Computed values

formula  symmetry  functional  energy spacing of the two uppermost valence bands [eV]
Ag2HgSI2  Cmc21  r2SCAN+rVV10  0.04